Crystal  Symmetry  Method  Result
Y2AgZn7  P-4m2  r²SCAN  NN Zn–Zn separation 2.40 angstrom; Ag–Zn nearest-neighbor distance 2.57 angstrom; Y–Zn nearest-neighbor distance 3.14 angstrom
C₁₀H₁₆N₄O₉Pb  P1̄, #2  r2SCAN+rVV10  H–O nearest-neighbor distance 0.97 angstrom; H–C nearest-neighbor distance 1.08 angstrom; C–O nearest-neighbor distance 1.25 angstrom; N–C nearest-neighbor distance 1.33 angstrom; NN N–N separation 1.33 angstrom; NN C–C separation 1.38 angstrom
CdCePt  P6̄2m, #189  r²SCAN  Pt–Cd nearest-neighbor distance 2.79 angstrom; Ce–Pt nearest-neighbor distance 3.09 angstrom
Y3CoGa  C2/m  r²SCAN  NN Co–Co separation 2.25 angstrom; NN Ga–Ga separation 2.58 angstrom; Y–Co nearest-neighbor distance 2.77 angstrom
La8RhAu5  I-4  r²SCAN  La–Rh nearest-neighbor distance 2.80 angstrom; La–Au nearest-neighbor distance 3.01 angstrom
ordered Ba₀.₈₇₅Ca₀.₁₂₅  Fm3̄m, #225  r²SCAN  NN Ba–Ba separation 4.48 angstrom; Ba–Ca nearest-neighbor distance 4.48 angstrom
CsPbRbSe₂  C2/m, #12  r2SCAN+rVV10  Pb–Se nearest-neighbor distance 2.69 angstrom; Rb–Se nearest-neighbor distance 3.30 angstrom; Cs–Se nearest-neighbor distance 3.48 angstrom
FNiSb  Pmn2₁, #31  r²SCAN  Ni–F nearest-neighbor distance 2.01 angstrom; Ni–Sb nearest-neighbor distance 2.59 angstrom